YBr4O(ClO2) (space group P-1); r²SCAN+rVV10; unit cell volume: 411.7 Å³; number of formula units Z: 2
Ni3AgCu2Sn2 (space group Pm); r2SCAN; unit cell volume: 111.6 Å³; number of formula units Z: 1
2H delafossite CuInO2; AM05; unit cell volume: 108.9 Å³; number of atoms in the cell: 8
Co3Ni3Sn4S4 (space group Cm); SevenNet-l3i5 (machine-learned potential); unit cell volume: 459.3 Å³; number of formula units Z: 2
CdAlAsS (space group R3m); PBEsol; unit cell volume (hexagonal axes, 12 atoms): 283.3 Å³; volume per atom: 23.61 Å³
MgMnO3 ilmenite; PET-OMat-S (machine-learned potential); unit cell volume (hexagonal axes, Z = 6): 302.5 Å³
BaSi6N8O (space group Imm2); LDA; unit cell volume: 374.5 Å³; number of formula units Z: 2
Ca6In5Ga (space group Cmmm); r2SCAN; unit cell volume: 662.2 Å³; number of atoms in the cell: 24
Cd3HgSeSTe2 (space group P3m1); Stillinger-Weber (force field); unit cell volume: 239.2 Å³; number of formula units Z: 1; volume per atom: 29.89 Å³
Sc2B3N5 (space group C2); PET-MAD-S 1.6 (machine-learned potential); unit cell volume: 175.4 Å³; number of atoms in the cell: 20
CsLaNb2O7 (space group P4/mmm); PBE; unit cell volume (Z = 1): 177.4 Å³
Sn2Ge3Si3 (space group Cm); r2SCAN; unit cell volume (16 atoms): 392.0 Å³; volume per atom: 24.50 Å³